Computed values

DFT (r2SCAN) gives TaNb2In in P4/mmm, No. 123 an energy above hull (E_hull) of 4 meV/atom, an energy of cohesion of 5.87 eV/atom, a Fermi-level density of states of 0.52 per eV per atom, a band-structure Sommerfeld coefficient γ_band of 4.88 mJ/(mol K²), a ρ of 10.63 g/cm³ and a SOC-corrected formation energy of -0.072 eV/atom.
DFT (r2SCAN) gives MnPd14Bi in P4/mmm, No. 123 an energy above hull (E_hull) of 21 meV/atom, an energy of cohesion of 4.09 eV/atom, a Fermi-level density of states of 1.04 per eV per atom, a band-structure Sommerfeld coefficient γ_band of 39.2 mJ/(mol K²), a ρ of 11.78 g/cm³ and a SOC-corrected formation energy of -0.139 eV/atom.
PBEsol+DMFT predicts that TiWAl10 in P312 (+1.5% biaxial strain in the (0001) plane) has an electronic specific heat coefficient C_el/T of 18.90 mJ/(mol K²).
PBEsol+DMFT gives VS in Cm, No. 8 (on the lattice of NbS) an electronic specific heat coefficient C_el/T of 14.120 mJ/(mol K²).
DFT (r2SCAN) predicts that Ca2Zn in I4/mmm, No. 139 has an energy above hull (E_hull) of 0.0 meV/atom, an energy of cohesion of 2.05 eV/atom, a Fermi-level density of states of 0.82 per eV per atom, a band-structure Sommerfeld coefficient γ_band of 5.79 mJ/(mol K²) and a ρ of 2.66 g/cm³.
PBEsol+DMFT predicts that D022 TiAl3 has an electronic specific heat coefficient C_el/T of 4.500 mJ/(mol K²).
DFT (r2SCAN) predicts that La2Cu3Au in Fmmm, No. 69 has an energy above hull (E_hull) of 12 meV/atom, an energy of cohesion of 4.23 eV/atom, a Fermi-level density of states of 0.58 per eV per atom, a band-structure Sommerfeld coefficient γ_band of 8.22 mJ/(mol K²), a ρ of 8.50 g/cm³ and a SOC-corrected formation energy of -0.410 eV/atom.
DFT (r2SCAN) gives Sc5VRu6 in Cmmm, No. 65 an energy above hull (E_hull) of 2 meV/atom, an energy of cohesion of 5.77 eV/atom, a Fermi-level density of states of 0.65 per eV per atom, a band-structure Sommerfeld coefficient γ_band of 18.2 mJ/(mol K²) and a ρ of 7.76 g/cm³.
DFT (r2SCAN) predicts that B2SeS2 in I41md has a C_V at 50 K of 13.0 J/(mol K), a C_V at 100 K of 34.5 J/(mol K), a C_V at 200 K of 68.0 J/(mol K), a C_V at 298 K of 89.5 J/(mol K), a C_V at 600 K of 113.5 J/(mol K) and a C_V at 1000 K of 120.5 J/(mol K).
r2SCAN+U gives CuMg14VO16 in Pmmm an energy above hull (E_hull) of 61 meV/atom, a Fermi-level density of states of 0.04 per eV per atom, a band-structure Sommerfeld coefficient γ_band of 3.2 mJ/(mol K²) and a ρ of 3.94 g/cm³.
DFT (r2SCAN) predicts that Ba6PdAg5 in Cmmm, No. 65 has an energy above hull (E_hull) of 42 meV/atom, an energy of cohesion of 2.83 eV/atom, a Fermi-level density of states of 0.82 per eV per atom, a band-structure Sommerfeld coefficient γ_band of 23.3 mJ/(mol K²) and a ρ of 6.18 g/cm³.
PBEsol+DMFT predicts that MoIr5 in Cmmm, No. 65 (at 4 GPa) has an electronic specific heat coefficient C_el/T of 10.794 mJ/(mol K²).